Calculated properties

When amorphous Si54B46 oxynitride with 10% N is calculated with r²SCAN+rVV10 (remark: a learned potential made the glass), the vibrational entropy at 300 K is 1.62 k_B per atom and the zero-point energy is 116 meV/atom. We ran r²SCAN+rVV10 on non-crystalline Si0.87Mg0.13OxNy (N/(N+O) = 0.58) (remark: a learned potential made the glass) and found that its vibrational entropy at 300 K is 1.42 k_B per atom and its zero-point energy is 106 meV/atom. When non-crystalline La2O3-HfO2-Nb2O5 (39.1 mol% La2O3 and 17.2 mol% Nb2O5, balance HfO2) is calculated with r²SCAN+rVV10 (remark: a learned potential made the glass), the vibrational entropy at 300 K is 2.75 k_B per atom and the zero-point energy is 60.4 meV/atom. We ran r²SCAN+rVV10 on non-crystalline Ta2O5-HfO2-Sc2O3 (27.2 mol% Ta2O5 and 19.9 mol% Sc2O3, balance HfO2) (remark: a learned potential made the glass) and found that its vibrational entropy at 300 K is 2.36 k_B per atom and its zero-point energy is 69.9 meV/atom.